Calculated properties

Compound  Space group  Theory  Remark  Result
CrNb4C2S4  P2/m  DFT (r2SCAN)  -  magnetic moment per formula unit 0.00 μB
SmCr₂Si₂  I4/mmm, tetragonal  TASK  doubtful; other calculations of this phase find no net moment  magnetic moment 11.90 μB per formula unit
MnFe₃CoIr₃  R3̄m, rhombohedral  DFT (r2SCAN)  -  net moment 18.10 μB/formula unit
CoRu3  P63/mmc  DFT (r2SCAN)  -  magnetic moment per formula unit 0.00 μB
Ba₂C₆As  R3̄m, rhombohedral  r2SCAN+rVV10  -  magnetic moment per formula unit 0.00 μB
AgCd2InS4  Cm  r2SCAN+rVV10  -  magnetic moment 0.00 μB/formula unit
Hg₄TeS₃  Pmn2₁, orthorhombic  HSE06+D3  -  net moment per formula unit 0.00 μB
Mg₂VRh₃  P4/mmm, tetragonal  DFT (r2SCAN)  -  net magnetic moment 0.00 μB/formula unit
Ag₂BeGeS₄  I4̄, tetragonal  DFT (r2SCAN)  -  total spin moment 0.00 μB per formula unit
TlSe-type InGaSe₂  -  DFT (r2SCAN)  -  magnetic moment 0.00 μB per formula unit
KBiO₂  C2/c, monoclinic  DFT (r2SCAN)  -  total magnetic moment 0.00 μB/formula unit
Y₅ZnIn₄  P4/mmm, tetragonal  DFT (r2SCAN)  -  magnetic moment 0.00 μB/formula unit
Li₅CoNi₂Si₄  P3̄m1, trigonal  DFT (r2SCAN)  -  total magnetic moment 0.00 μB/formula unit
FeNi₄Ir  Cmmm, orthorhombic  DFT (r2SCAN)  -  magnetic moment 6.73 μB per formula unit
Ce₃CoAlS₇  P6₃, hexagonal  DFT (r2SCAN)  -  net magnetic moment per f.u. 5.14 μB
TbAu₂Si₂  I4/mmm, tetragonal  hybrid DFT (HSE06)  other calculations of this phase find no net moment  net magnetic moment 5.81 μB per formula unit
Zr₂Ru₅Si₃  R3̄m, rhombohedral  DFT (PBEsol)  -  net magnetic moment 0.00 μB per formula unit
Ca₂Mo₃O₈  P6₃mc, hexagonal  r2SCAN+U  -  net magnetic moment 0.00 μB/formula unit
Hf₅Sn₃B  P6₃/mcm, hexagonal  DFT (r2SCAN)  -  net magnetic moment 0.00 μB per formula unit
VCr₂Ge  Fm3̄m, cubic  DFT (r2SCAN)  -  magnetic moment per formula unit 3.0 μB
Cd₂GeI₄Cl₂  P3̄m1, trigonal  r2SCAN+rVV10  -  total magnetic moment 0.00 μB per formula unit
Cs2PbO2  P-1  r2SCAN+rVV10  -  magnetic moment 0.00 μB per formula unit
MnCu₄Sn  R3m, rhombohedral  BEEF-vdW  -  net moment per formula unit 0.00 μB
Mn5ZrO8  C2221  DFT (r2SCAN)  -  net moment per formula unit 0.00 μB